Calculated properties

Pt4 Ta3 V1 (I4/mmm, No. 139); AM05 (remark: doubtful: it includes the strain energy of another functional's geometry); formation energy referenced to the P4/mmm phases of VPt and TaPt 8.005 meV/atom